We ran r2SCAN+rVV10 on ZnSb (space group P6₃/mmc, No. 194) and found that its total magnetic moment per formula unit is 0.00 μ_B.
When Ba₂SiTe₄ (space group P2₁/m, No. 11) is calculated with HSE06, the total magnetic moment per formula unit is 0.00 μ_B.
When Sr5V3O12F (space group P63/m) is calculated with r2SCAN+rVV10, the total magnetic moment per formula unit is 0.00 μ_B.
We ran r2SCAN on Co₂Pt₂Ni₅ (space group C2/m, No. 12) and found that its total magnetic moment per formula unit is 8.46 μ_B.
We ran r2SCAN on Fe₈Co₃Pt (space group I4/mmm, No. 139) and found that its total magnetic moment per formula unit is 28.66 μ_B.
We ran HSE06 on cubic double perovskite Sr₂AlTaO₆ and found that its total magnetic moment per formula unit is 0.00 μ_B.
When La2FeN2 (space group I4/mmm) is calculated with r2SCAN, the total magnetic moment per formula unit is 0.00 μ_B.
We ran r2SCAN on monoclinic fergusonite-type HoNbO₄ (remark: 4f moments left out) and found that its total magnetic moment per formula unit is 0.00 μ_B.
When Rb₃Te (space group Pnma, No. 62) is calculated with r2SCAN (remark: the magnetic order is undecided), the total magnetic moment per formula unit is 0.73 μ_B.
When LuNi (space group I4₁/amd, No. 141) is calculated with r2SCAN, the total magnetic moment per formula unit is 0.00 μ_B.
When LiAlCl₄ (space group Cmcm, No. 63) is calculated with r2SCAN+rVV10, the total magnetic moment per formula unit is 0.00 μ_B.
When Li4Fe4GeAs3 (space group P4mm) is calculated with r2SCAN, the total magnetic moment per formula unit is 0.00 μ_B.
We ran r2SCAN+rVV10 on Cu(N₂)(AsF₆) (space group P2₁/c, No. 14) and found that its total magnetic moment per formula unit is 0.00 μ_B.
We ran r2SCAN on TaCo₂B₂ (space group I4/mmm, No. 139) and found that its total magnetic moment per formula unit is 0.00 μ_B.
We ran r2SCAN+U on Co₃(C₂O₄)(SeO₃)₂ (space group C2/m, No. 12) and found that its total magnetic moment per formula unit is 0.00 μ_B.
When Ba₄Mn₃F₁₄ (space group P6̄2m, No. 189) is calculated with r2SCAN (remark: another spin order may be lower), the total magnetic moment per formula unit is 5.00 μ_B.